Computed values

According to PBEsol+DMFT, orthorhombic TiCoGeSi (100) [No. 31] (thickness t = 3.8 Å) has an electronic specific heat coefficient of 19.428 mJ/(mol K²).
At the PBEsol+DMFT level, trigonal Co<sub>3</sub>CuAl<sub>2</sub> [No. 156] (P = 3 GPa) shows an electronic specific heat coefficient of 41.736 mJ/(mol K²).